{"compound": "Ba₃As₂O₂Se₆", "space_group": "P3̄m1, trigonal", "method": "MACE-MPA-0 (machine-learned potential)", "volume of the conventional unit cell [Å³]": 386.4, "number of formula units Z": 1}
{"compound": "HfW₂N₃", "space_group": "I4/mmm, tetragonal", "method": "MACE-MPA-0 (machine-learned potential)", "volume of the conventional unit cell (12 atoms) [Å³]": 133.0}
{"compound": "Ta₂NbWGe₂Si₆", "space_group": "I4mm, tetragonal", "method": "HSE06", "volume of the conventional unit cell [Å³]": 350.1, "number of atoms in the cell": 24}
{"compound": "CaZn₂Bi₂", "space_group": "P3̄m1, trigonal", "method": "BEEF-vdW", "volume of the conventional unit cell [Å³]": 146.9, "number of atoms in the cell": 5}
{"compound": "NiCuAl₃", "space_group": "P3̄m1, trigonal", "method": "SevenNet-l3i5 (machine-learned potential)", "volume of the conventional unit cell [Å³]": 143.5, "number of atoms in the cell": 10}
{"compound": "PtO(NO3)2", "space_group": "P21", "method": "r²SCAN+rVV10", "volume of the conventional unit cell [Å³]": 240.0, "number of atoms in the cell": 20}
{"compound": "Gd₃Ag₂Al₇", "space_group": "R3̄m, rhombohedral", "method": "r2SCAN", "volume of the conventional unit cell (hexagonal axes, Z = 3) [Å³]": 705.2, "volume per atom [Å³]": 19.59}
{"compound": "CdZnTe₂", "space_group": "P3m1, trigonal", "method": "PBEsol", "volume of the conventional unit cell [Å³]": 123.0, "number of formula units Z": 1}
{"compound": "La₂SnAs", "space_group": "R3̄m, rhombohedral", "method": "r2SCAN", "volume of the conventional unit cell (hexagonal axes) [Å³]": 389.4, "number of formula units Z": 3}
{"compound": "ordered Cs₀.₅Na₀.₅F", "space_group": "P4/nmm, tetragonal", "method": "r²SCAN+rVV10", "volume of the conventional unit cell [Å³]": 152.7, "number of atoms in the cell": 8}
{"compound": "LaAgIn₂", "space_group": "Cmcm, orthorhombic", "method": "r2SCAN", "volume of the conventional unit cell [Å³]": 419.0, "number of atoms in the cell": 16, "volume per atom [Å³]": 26.19}
{"compound": "Hf₂Rh", "space_group": "I4/mmm, tetragonal", "method": "BEEF-vdW", "volume of the conventional unit cell [Å³]": 113.6, "number of formula units Z": 2, "volume per atom [Å³]": 18.93}